Computed values

* Al3Pt2Ru (P4/mmm): DFT (r2SCAN) maximum ρλ over the transport axes 31.8 ×10⁻¹⁶ Ω m²
* Ni2Mn3 (P4/mmm): DFT (r2SCAN) CIE 1976 lightness 74, redness (a*) 2, CIELAB yellow-blue coordinate b* 8, chroma in the CIE L*a*b* colour space 8
* (001) Cs2Te surface (Pnma): r2SCAN+rVV10 (remark: about 0.8 eV more on a face of like energy) surface ionization potential (semilocal DFT) 2.99 eV, surface electron affinity at the semilocal level 0.50 eV
* Sr6YScB6O18 (R-3): DFT (r2SCAN) high-frequency dielectric constant ε∞ (r2SCAN) 3.08
* triclinic VFeO4: r2SCAN+U DOS effective mass md* of the conduction band 13 m₀, effective density of states in the conduction band at 300 K 1.2e+21 cm^-3, energy offset of the next same-spin conduction band 0.01 eV, effective hole mass 17 m₀, density of states effective mass of holes 13 m₀, effective valence band density of states (300 K) 1.2e+21 cm^-3
* PtMgBa2O6 (Fm-3m): DFT (r2SCAN) abs(m_spin) on Pt (SOC) 0.48 Bohr magnetons, abs(m_spin) on O (SOC) 0.16 Bohr magnetons, total spin magnetic moment with spin-orbit coupling 1.69 μB per formula unit
* In2ZnTe2Se2 (C2), for T = 600 K: r2SCAN+rVV10 frequency ω at which the normalized cumulative κL of 100 nm grains reaches 50% 35 1/cm, frequency ω at which the normalized cumulative κL of 100 nm grains reaches 90% 66 1/cm
* C16H13NO5 (P-1): hybrid DFT (HSE06) theoretical minimum direct energy gap 2.36 eV, theoretical electronic band gap Eg with SOC included 2.32 eV
* Pnma YCuS2(100) on Pnma SrTa2O6(101): r2SCAN+rVV10 with HSE06 band edges hole barrier from YCuS2 into SrTa2O6 2.53 eV, electron barrier from SrTa2O6 into YCuS2 0.38 eV
* SnPt6W (P4/mmm): hybrid DFT (HSE06) formation energy from the elements -0.34 eV atom⁻¹
* TiMg3SrN4 (I41/a), Ti vacancy: r2SCAN with HSE06 band edges photoluminescence linewidth at 300 K for recombination of a valence-band hole with the defect in charge state -2 0.46 eV
* LaAs2P3 (P21/m): DFT (r2SCAN) electronic density of states at the Fermi level N(EF) 0.049 per eV per atom
* Y4AsP2Se (P2/m), +1.5% biaxial strain in the (001) plane: hybrid DFT (HSE06) volume 23.8 A^3/atom
* PbK2O3 (P63/mcm), for T = 600 K: DFT (r2SCAN) κL along a in a single 100 nm grain 1.8 W/m-K, b-axis κph within one 100 nm crystallite 1.8 W/m-K, lattice contribution to the thermal conductivity along c within one grain of size 100 nm 1.1 W/m-K
* Bi2In2Au7Ag (C2/m): DFT (r2SCAN) interband contribution to ε2 at 3 eV 6.4, interband contribution to ε2 at 5 eV 4.5
* CoNb8Si2Te8 (C2), double counting: fixed, bands: pbesol, kelvin: 600: PBEsol+DMFT at 600 K with a fixed double counting, paramagnetic band gap of the paramagnetic state from DMFT 0.0 eV, DMFT long-time local moment along one axis in the paramagnetic state, maximum over sites 1.65 Bohr magnetons, largest equal-time local moment ⟨m_z²⟩^(1/2) from dynamical mean-field theory (DMFT) 1.83 Bohr magnetons
* IrRhSr2Ge2 (Ibam): r2SCAN+rVV10 geometric thickness of one layer (without vdW radii) 5.12 angstrom, monolayer strain on release from the crystal 0.0 %, bulk layer spacing d 8.49 angstrom, distance of closest approach between atoms of different layers 4.39 angstrom
* Ag6CrSiO8 (I41/amd): DFT (r2SCAN) bulk modulus 82 GPa
* rock-salt CdS (Fm-3m): DFT (r2SCAN) dimensionless Fröhlich hole–LO-phonon coupling strength 1.6, Fröhlich coupling constant αe 0.92
* SrO2 (C2/c), (001) biaxial strain, ε = -0.75%: DD-RSH-CAM theoretical minimum vertical band gap 7.764 eV
* HgSrRbCl5 (C2/c): r2SCAN+rVV10 occupation n_4p per Rb atom 6.0, centroid of the occupied Rb 4p PDOS (E_VBM = 0) -8.35 eV, occupation n_5d per Hg atom 10, centroid of the occupied Hg 5d PDOS (E_VBM = 0) -4.90 eV, occupation n_3p per Cl atom 5.7, centroid of the occupied Cl 3p PDOS (E_VBM = 0) -0.96 eV
* Al2VO4 (P4122), (211) surface: r2SCAN+U (remark: may be polar) E_surf 2.00 J/m2
* BiMg2O6P (Cmcm): DFT (r2SCAN) (remark: without LO-TO splitting) ω_max(Γ) 1140 1/cm
* VO2F (P1): DFT (r2SCAN) distance to the convex hull 30 meV per atom, atomization energy per atom 5.42 eV atom⁻¹, density 3.49 g/cm³
* GaK3O3 (C2/m), for T = 300 K: DFT (r2SCAN) median free path of the heat carriers 7.9 nm, thermal-conductivity-weighted median phonon group velocity 2.5 km/s, median lifetime of the phonons responsible for heat conduction 2.7 ps
* ordered Hf0.2Ti0.8In (P4/mmm): DFT (r2SCAN) Drude plasma energy ħΩ_p 2.80 eV, RMS Fermi velocity 3.49 ×10⁵ m/s, interconnect figure of merit ρλ 24.7 ×10⁻¹⁶ Ω m², lowest plasma frequency ωp 1.96 eV, ωp,max 3.14 eV, ρ × λ (best axis) 19.3 ×10⁻¹⁶ Ω m²
* PdNi3Si4 (Amm2): DFT (r2SCAN) d_max from Si to its first coordination shell 2.896 angstrom
* C2H4O2 (Pna21): r2SCAN+SOC VB spin splitting 0.00 meV, conduction-band spin splitting 0.00 meV
* Al2Mn2LaC (P4/mmm): DFT (r2SCAN) C_abs/V of a small sphere in water (400–700 nm) 16 μm²/μm³, C_abs/V of a small sphere in water (700–1350 nm) 5.1 μm²/μm³
* CeAgGe (P63mc): DFT (r2SCAN) bulk modulus 74 GPa
* HgNaKTe2 (I-4m2): r2SCAN+rVV10 mean atoms-in-molecules (AIM) charge on K 0.83 e, mean atoms-in-molecules (AIM) charge on Na 0.82 e, mean atoms-in-molecules (AIM) charge on Hg 0.00 e, mean atoms-in-molecules (AIM) charge on Te -0.83 e
* Xe (Im-3m): TASK (remark: doubtful) hole conductivity effective mass (directional harmonic mean) 2.602 m₀